Calculated properties

HgPbTe3Zn (P3m1)
functional: DFT-PBE
conventional cell volume (Z = 1): 225.4 Å³

Ca2NbO6Y (R-3)
functional: r2SCANh
unit cell volume (hexagonal axes, Z = 6): 819.6 Å³
volume per atom: 13.66 Å³